DFT results

Within PBEsol, TaWC2 in P-6m2 is found to have a unit-cell volume (Z = 2) of 86.11 Å³.
CCl3F3Si in C2/m was studied in r2SCAN+D4, where its unit-cell volume equals 664.4 Å³ and its number of formula units Z equals 4.
Within MS1, Cs2SrF4 in I4/mmm is found to have a unit-cell volume of 346.3 Å³, a number of atoms in the cell of 14 and a volume per atom of 24.74 Å³.
Sr6AsN in C2/m was studied in HSE06, where its unit-cell volume (16 atoms) equals 642.8 Å³ and its volume per atom equals 40.18 Å³.
MgSnSbAs in Cc was studied in PET-MAD-S 1.6+D3(BJ) (machine-learned potential), where its unit-cell volume (Z = 4) equals 488.6 Å³.
Within MACE-MPA-0 (machine-learned potential), Ca2HfTi3Ir4 in C222 is found to have a unit-cell volume of 405.8 Å³ and a number of formula units Z of 2.
FeSbO4 in Cm was studied in r2SCAN, where its unit-cell volume equals 399.2 Å³ and its number of formula units Z equals 6.
Rb3SbSe4 in I-43m was studied in HSE06, where its unit-cell volume (Z = 2) equals 597.2 Å³.
RaThO3 in Pnma was studied in r2SCAN, where its unit-cell volume equals 378.8 Å³ and its number of atoms in the cell equals 20.
NaSrHgBi in F-43m was studied in rev-vdW-DF2, where its unit-cell volume (16 atoms) equals 484.6 Å³.
BaFe2ZrO6 in P4/mmm was studied in PBEsol, where its unit-cell volume (10 atoms) equals 104.9 Å³.
Within SevenNet-0 (machine-learned potential), Nb2AlC MAX phase in P63/mmc is found to have a unit-cell volume (8 atoms) of 118.4 Å³.
CaC2-type KO2 was studied in PBEsol, where its unit-cell volume (6 atoms) equals 98.04 Å³.
Mo2AsN in Pmm2 was studied in PBEsol, where its unit-cell volume (12 atoms) equals 154.9 Å³.
Within PET-OMat-S (machine-learned potential), RuCoIrNiSi8 in Pmm2 is found to have a unit-cell volume (Z = 1) of 171.1 Å³.
Within SevenNet-0 (machine-learned potential), Sn2SiGeO8 in P1 is found to have a unit-cell volume of 242.7 Å³ and a number of atoms in the cell of 12.